DFT results

Cs3PuO4(OH)2·3H2O(111) slab (#15), H (out of OH) termination above O (out of OH), H (out of OH), CsH, H, O (out of OH) and H, from the bulk band edges by HSE → E_vac − E_VBM 5.77 eV
lithium calcium orthosilicate(001) slab (#121) by r²SCAN → E_vac − E_VBM 5.08 eV
tin hexaselenohypodiphosphate(001) slab (#14), Se termination above Sn, from the bulk band edges by r2SCAN+rVV10 → E_vac − E_VBM 5.51 eV
AgTa2F12(100) slab (#2), F termination above 2 F, from the bulk band edges by HSE → E_vac − E_VBM 11.00 eV
orthorhombic perovskite strontium metaplumbate(001) slab, 2 O termination above O, from the bulk band edges by r²SCAN → E_vac − E_VBM 6.16 eV
PrTeCl(101) slab (#129), Te termination above Cl, from the bulk band edges by r2SCAN+rVV10 (remark: 4f levels left out) → E_vac − E_VBM 5.79 eV
GdBiO4 (C2/c), (021) surface, ending in half a plane of O over O, half a plane of O and O, from the bulk band edges by HSE → E_vac − E_VBM 7.38 eV
AgAuP3 (C2/m), (010) surface, ending in half a plane of Ag over 2 P, from the bulk band edges by HSE → E_vac − E_VBM 3.70 eV